compound; space group; method; remark; result
B2 ruthenium monosilicide; -; DFT-r2SCAN; -; conventional cell volume (Z = 1) 24.72 Å³
Cd4SSe2Te; I-42m, no. 121; Stillinger-Weber (force field); -; "conventional cell volume 454.4 Å³; number of formula units Z 2"
aluminium monoxycarbide (Al2CO); R-3m, no. 166; MACE-MPA-0 (machine-learned potential); -; conventional cell volume (hexagonal axes, 24 atoms) 247.8 Å³
Mo5Ta4Ti; P4/mmm, no. 123; DFT-PBEsol; -; "conventional cell volume 161.2 Å³; number of formula units Z 1"
calcite-type aluminium orthoborate; R-3c, no. 167; PET-MAD-S 1.6 (machine-learned potential); -; conventional cell volume (hexagonal axes, Z = 6) 237.9 Å³
HgO2; Pa-3; DFT-r2SCAN; -; "conventional cell volume 165.3 Å³; number of formula units Z 4"
TiTl2F6; P-3m1, no. 164; DFT-r2SCAN; -; conventional cell volume (Z = 1) 145.1 Å³
RhRb3O3; Cmcm, no. 63; DFT-r2SCAN; -; "conventional cell volume 632.8 Å³; number of atoms in the cell 28"
Pb2Pd2Sr; P4/nmm, no. 129; DFT-r2SCAN; -; "conventional cell volume 251.0 Å³; number of atoms in the cell 10"
Mn4Nb2Si5; Ibam, no. 72; SCAN; -; "conventional cell volume (44 atoms) 577.3 Å³; volume per atom 13.12 Å³"
Al4CdAs4Se; R3m, no. 160; r2SCAN+rVV10; -; "conventional cell volume (hexagonal axes) 709.2 Å³; number of atoms in the cell 30; volume per atom 23.64 Å³"
InScO3; R-3, no. 148; MACE-MPA-0 (machine-learned potential); -; "conventional cell volume (hexagonal axes) 379.0 Å³; number of formula units Z 6; volume per atom 12.63 Å³"
sodium hexafluorohafnate(IV) (Na2HfF6); Fddd, no. 70; DFT-r2SCAN; -; "conventional cell volume (Z = 8) 977.0 Å³; volume per atom 13.57 Å³"
GaIn3AsSb3; R3m, no. 160; r2SCAN+rVV10; -; conventional cell volume (hexagonal axes, 24 atoms) 755.1 Å³
LISe (LiInSe2); R-3m, no. 166; r2SCAN+rVV10; -; conventional cell volume (hexagonal axes, 12 atoms) 256.0 Å³
AlIn2BO6; R32, no. 155; revTPSS; -; "conventional cell volume (hexagonal axes) 345.4 Å³; number of atoms in the cell 30"
Zr5HfC6; P6/mmm, no. 191; r2SCAN+D3(BJ); -; "conventional cell volume 161.2 Å³; number of formula units Z 1; volume per atom 13.43 Å³"
TiMgTeO6; P312, no. 149; HSEsol; -; "conventional cell volume 98.30 Å³; number of formula units Z 1"
SnAg8Se6; Pmn21, no. 31; DFT-PBE; it relaxed far from the starting structure; "conventional cell volume 721.5 Å³; number of atoms in the cell 30"
Sc3SiN2; P63/mmc, no. 194; r2SCAN+rVV10; -; "conventional cell volume (Z = 2) 164.5 Å³; volume per atom 13.71 Å³"
PtIr2Ge4; C2/m, no. 12; DFT-r2SCAN; -; "conventional cell volume 250.8 Å³; number of atoms in the cell 14"
delafossite CrPdO2; -; BEEF-vdW; -; conventional cell volume (hexagonal axes, 12 atoms) 140.3 Å³
zinc germanium dinitride (ZnGeN2); Ima2, no. 46; PET-OMAD-S (machine-learned potential); -; "conventional cell volume 212.1 Å³; number of atoms in the cell 16"
GaWSi; Cmce, no. 64; DFT-r2SCAN; -; "conventional cell volume 730.1 Å³; number of formula units Z 16; volume per atom 15.21 Å³"
VCrSr2O6; Fm-3m, no. 225; PET-OMat-S (machine-learned potential); -; "conventional cell volume 474.8 Å³; number of atoms in the cell 40"
SbTe; R-3m, no. 166; rev-vdW-DF2; -; conventional cell volume (hexagonal axes, 36 atoms) 1219 Å³
Ag2Mo; R-3m, no. 166; DFT-r2SCAN; -; "conventional cell volume (hexagonal axes) 148.7 Å³; number of atoms in the cell 9"
GaB2N2P; P3m1, no. 156; DFT-PBEsol; -; conventional cell volume (6 atoms) 58.07 Å³
MgNa2I4; I4/mmm, no. 139; DFT-PBEsol; -; "conventional cell volume (14 atoms) 524.1 Å³; volume per atom 37.44 Å³"
Pb2SeCTe5; P3m1, no. 156; r2SCAN+rVV10; -; conventional cell volume (Z = 1) 259.7 Å³
B2 zirconium cobalt; -; EAM (force field); not the ground state; "conventional cell volume 32.13 Å³; number of formula units Z 1"
Zn2AuCs; R3m, no. 160; DFT-r2SCAN; -; "conventional cell volume (hexagonal axes) 352.2 Å³; number of atoms in the cell 12; volume per atom 29.35 Å³"